First-principles data

Calculations on a two-dimensional crystal of Mo3 S10 Ta2 (space group Cm) (2L) with r2SCAN+D3(BJ) yield a cleavage energy of 0.51 J/m2.
Calculations on a two-dimensional crystal of Ge1 S1 Se1 (space group Pmm2) (3L) with r2SCAN+D3(BJ) yield a cleavage energy of 0.30 J/m2.
With r2SCAN+rVV10, we obtain for a two-dimensional crystal of Pt1 Se6 Sn1 Ti1 (space group P312) (2L) a cleavage energy of 0.28 J/m2.
With rVV10, we obtain for a sheet of MgBi2F12 (space group P-1) (1 layer) a cleavage energy of 0.30 J/m2.